DFT results

When Y2Ni6B [Fm-3m] is calculated with HSEsol, the cell volume is 454.1 Å³ and the number of formula units Z is 4. When lead germanide (PbGe) [#156] is calculated with MACE-MPA-0 (machine-learned potential), the unit cell volume is 258.7 Å³ and the number of formula units Z is 4. When wurtzite InBi is calculated with r2SCAN+rVV10, the unit cell volume (Z = 2) is 151.4 Å³ and the volume per atom is 37.84 Å³. We ran HSE06+D3 on Se1 Te1 W1 [#186] and found that its cell volume (Z = 2) is 125.1 Å³. We ran DFT-r2SCAN on SrMgCoN2 [C2/m] and found that its cell volume (Z = 4) is 320.6 Å³. When copper magnesium niobium telluride (Cu4MgNb2Te8) [#119] is calculated with DFT-r2SCAN, the conventional cell volume is 911.7 Å³, the number of formula units Z is 2 and the volume per atom is 30.39 Å³. When Lu2GeO5 [C2/c] is calculated with DFT-r2SCAN, the unit-cell volume is 864.0 Å³, the number of formula units Z is 8 and the volume per atom is 13.50 Å³. We ran DFT-r2SCAN on the Sr-Mg-Al compound SrMgAl [#12] and found that its unit cell volume (12 atoms) is 347.5 Å³. We ran DFT-r2SCAN on the Ta-Pd compound TaPd2 [#71] and found that its conventional cell volume (6 atoms) is 93.21 Å³. When cubic double perovskite Sr2AlSbO6 is calculated with DFT-PBE, the conventional cell volume (Z = 4) is 485.4 Å³ and the volume per atom is 12.14 Å³. When As2 Nb1 Se2 Ta1 [#15] is calculated with DFT-PBEsol, the unit cell volume is 441.4 Å³ and the number of atoms in the cell is 24. We ran DFT-HSE06 on wurtz-stannite Li2CdGeO4 and found that its unit cell volume (16 atoms) is 187.2 Å³. When PbCd3Se4 [Cm] is calculated with DFT (LDA), the conventional cell volume (Z = 2) is 442.8 Å³. When rock-salt MgSe is calculated with r2SCAN+D3(BJ)-ATM, the unit-cell volume is 161.4 Å³, the number of formula units Z is 4 and the volume per atom is 20.17 Å³. We ran PET-MAD-S 1.6 (machine-learned potential) on Cs1 P1 S3 [#71] and found that its unit cell volume is 621.7 Å³ and its number of atoms in the cell is 20. When Ge1 Pb2 Sn1 [#115] is calculated with MACE-MPA-0 (machine-learned potential), the volume of the unit cell is 142.2 Å³ and the number of formula units Z is 1.